Calculated properties

DFT (r2SCAN) predicts that YTi4Rh5 (P4/mmm) has a CIE L* of 73, an a* coordinate in CIELAB color space of 3, a CIELAB yellow-blue coordinate b* of -3 and a C* value in CIELAB color space of 4. DFT (r2SCAN) gives YPtAg2 (I4/mmm) a CIE L* of 75, an a* coordinate in CIELAB color space of -2, a CIELAB yellow-blue coordinate b* of 1 and a C* value in CIELAB color space of 2.